Calculated properties

According to TASK, TiV2MoO6 (R3) (remark: doubtful; other calculations of this phase find no net moment) has a net moment per formula unit of 2.0 μB.
At the r²SCAN+rVV10 level, KReH2Cl8 (P-1) shows a total magnetic moment per formula unit of 0.00 μB.
According to r²SCAN+rVV10, Li2IrTlH6 (R-3) has a total magnetic moment of 0.00 μB per formula unit.
At the r2SCAN meta-GGA level, stannite-type Cu2CoGeS4 shows a total magnetization per formula unit of 0.00 Bohr magnetons.
At the r2SCAN meta-GGA level, Na2MnNpSe4 (P2/m) shows a magnetic moment of 0.00 μB per formula unit.
At the HSE06 hybrid DFT level, Ca4NF5 (Immm) shows a magnetic moment of 0.00 μB/formula unit.
According to PBEsol+SOC, LaCeCu2Ge2 (P-6m2) (remark: another spin order may be lower) has a total magnetic moment of 0.82 μB per formula unit.
According to r²SCAN+rVV10, SrPbF4 (P4/nmm) has a magnetic moment of 0.00 μB per formula unit.
At the r2SCAN meta-GGA level, SbCrF6 (R-3) (remark: another spin order may be lower) shows a net magnetic moment of 3.00 μB per formula unit.
According to OFR2, Heusler Ni2HfGa has a net moment of 0.00 μB/formula unit.
According to HSE06 hybrid DFT, Mn2FeAl (P4/mmm) (remark: another spin order may be lower) has a magnetic moment of 9.08 μB/formula unit.
At the HSE06 hybrid DFT level, CaZn7O8 (P3m1) shows a magnetic moment of 0.00 μB/formula unit.
At the r²SCAN+rVV10 level, B14Se2S3 (Cm) shows a total spin moment of 0.00 μB per formula unit.
According to r2SCAN meta-GGA, NiAs-type MnSe has a net moment of 0.00 μB/formula unit.
At the r²SCAN+rVV10 level, BSb (F-43m) shows a total spin moment of 0.00 μB per formula unit.
At the DFT (PBE) level, LiMnCoSi (F-43m) shows a total spin moment per formula unit of 3.0 μB.
At the HSE06+D3 level, N3Cl (Cmc21) shows a total spin moment of 0.00 μB per formula unit.
According to r2SCAN meta-GGA, Cr2Co3Zn (P4/mmm) has a net moment per formula unit of 5.98 μB.
According to r2SCAN meta-GGA, Li3YPt2In2 (R-3m) has a net moment of 0.00 μB/formula unit.
At the r2SCAN meta-GGA level, Pd2CoCuO4 (P2/m) (remark: another spin order may be lower) shows a total magnetic moment of 1.68 μB per formula unit.
At the r2SCAN meta-GGA level, ThGeSb (P4/nmm) shows a magnetic moment of 0.00 μB per formula unit.
At the r²SCAN+rVV10 level, Co2InAg3Ru4 (Amm2) (remark: another spin order may be lower) shows a total magnetic moment of 10.39 μB per formula unit.
According to r2SCAN meta-GGA, Nb2CuZn3Ga2 (Fmmm) has a magnetic moment of 0.00 μB/formula unit.
According to r²SCAN+rVV10, Na3GdI3Cl3 (R3) (remark: the magnetic order is undecided) has a total magnetic moment of 7.0 μB per formula unit.